When PbCoRuO₆ (space group P312) is calculated with CHGNet 0.3.0 (machine-learned potential), the cell volume (Z = 1) is 117.8 Å³.